DFT results

r2SCAN+U run on Ti₂NbO₅ [Pc] finished: conventional cell volume (32 atoms) = 350.4 Å³